Within HSE06, the In 3d5/2 core level of corundum-type In2O3 is found to have an EB measured from E_VBM of 439.04 eV.
monoclinic AgP2 [P2_1/c] was studied in r2SCAN, where its single-axis rms displacement u_rms (Ag, 0 K) equals 0.048 Å and its single-axis rms displacement u_rms (P, 0 K) equals 0.049 Å.